{"formula": "Ba2Pt2Ge", "sg": "C2/c", "xc": "r²SCAN", "Ge quadrupolar coupling constant CQ (absolute value) [MHz]": 10.8, "highest-frequency Ge NQR line [MHz]": 1.80}